monoclinic lanthanum dicarbide [C2/m] by GGA-PBEsol → unit cell volume 181.8 Å³, number of atoms in the cell 12
L12 Pt3Ni by LDA → unit cell volume (Z = 1) 55.06 Å³
orthorhombic SnPtSc [Pnma] by r²SCAN → unit-cell volume 238.8 Å³, number of atoms in the cell 12
ErFe6Ga6 [Immm] by r²SCAN → volume of the unit cell 366.6 Å³, number of formula units Z 2